First-principles data

Calculations on Ag2 C1 La8 (C2/m) with r2SCAN meta-GGA yield a minimum lanthanum–carbon bond distance d_min of 2.60 angstrom and a minimum lanthanum–silver bond distance d_min of 3.17 angstrom.
Calculations on Ac1 N3 Zn3 (P63/m) with r2SCAN meta-GGA yield a minimum zinc–nitrogen bond distance d_min of 1.96 angstrom and a minimum actinium–nitrogen bond distance d_min of 2.68 angstrom.
Calculations on Ba1 Fe1 O8 S2 (P-1) with r2SCAN+U yield a minimum sulfur–oxygen bond distance d_min of 1.47 angstrom, a minimum iron–oxygen bond distance d_min of 2.07 angstrom and a minimum barium–oxygen bond distance d_min of 2.91 angstrom.
With r2SCAN meta-GGA, we obtain for Ir2 Ti3 W1 (P4/mmm) a minimum titanium–iridium bond distance d_min of 2.67 angstrom and a minimum titanium–tungsten bond distance d_min of 2.69 angstrom.
Calculations on Tl(H2)(SH) (Pmc21) with r2SCAN+rVV10 yield a distance between nearest hydrogen atoms of 0.75 angstrom, a minimum hydrogen–sulfur bond distance d_min of 1.34 angstrom and a minimum thallium–sulfur bond distance d_min of 3.05 angstrom.
Calculations on In3 Se2 Te2 (C2/m) with r2SCAN+rVV10 yield a minimum indium–selenium bond distance d_min of 2.75 angstrom and a minimum indium–tellurium bond distance d_min of 2.90 angstrom.
Calculations on Ho5 Ir4 Si10 (P4/mbm) with r2SCAN meta-GGA yield a distance between nearest silicon atoms of 2.36 angstrom, a minimum iridium–silicon bond distance d_min of 2.37 angstrom and a minimum holmium–silicon bond distance d_min of 2.86 angstrom.
Calculations on Al1 B2 Mg2 Rh5 (P4/mbm) with r2SCAN meta-GGA yield a minimum rhodium–boron bond distance d_min of 2.14 angstrom, a minimum rhodium–aluminum bond distance d_min of 2.56 angstrom and a minimum magnesium–boron bond distance d_min of 2.61 angstrom.